Calculations on B2 LiMg [Pm-3m, cubic] with r2SCAN+rVV10 yield a volume of the conventional unit cell of 40.22 Å³, a number of formula units Z of 1 and a volume per atom of 20.11 Å³.